At the r2SCAN meta-GGA level, the (101) face of Ca5Ge3 [I4/mcm, tetragonal] (Ca termination above Ca and Ge and, on the other side, Ca termination above Ge) shows a mean specific surface energy of 0.88 J/m^2 and a half the trace of the mean surface stress tensor (tensile positive) of 0.6 N/m.
At the r2SCAN meta-GGA level, Ga2InLaPt [P4/nmm, tetragonal] shows a magnitude of CQ(In) of 187 MHz and a highest-frequency In NQR line of 31.1 MHz.